Computed values

According to SevenNet-l3i5 (machine-learned potential), a neutral Cd vacancy (site 2 of 2) in Cd4Sn5GeO16 (P-1) (26-atom cell, from the pure elements) has a defect formation energy of 4.51 eV.